Simulation summary

DFT-r2SCAN run on TiAgZnCd intermetallic in P4mm, on the lattice of TiAgZnIn finished: resistivity ρ at 300 K = 21.4 μΩ cm
DFT-r2SCAN run on potassium triniobate in Cmcm finished: calculated band gap = 3.11 eV; vs measured: optical gap 3.06 eV (solid-state synthesis, photocatalyst powder)